Simulation summary

[r²SCAN] tetragonal NiIr4CuGa2 (space group P4/mmm, No. 123): energy above the convex hull = 46 meV/atom, E_coh = 5.54 eV atom⁻¹, Fermi-level density of states = 0.46 per eV per atom, bare Sommerfeld coefficient = 8.64 mJ/(mol K²), volumetric mass density = 16.13 g/cm^3, formation enthalpy with spin-orbit coupling = -0.180 eV atom⁻¹
[r²SCAN] SrPt3P (space group Cmcm): energy above the convex hull = 33 meV/atom, E_coh = 5.35 eV atom⁻¹, Fermi-level density of states = 0.45 per eV per atom, bare Sommerfeld coefficient = 5.35 mJ/(mol K²), volumetric mass density = 12.7 g/cm^3, formation enthalpy with spin-orbit coupling = -0.864 eV atom⁻¹ [lab value: SrPt3P (P4/nmm): Sommerfeld coefficient 12.7 mJ/(mol K²) (polycrystal, specific heat)]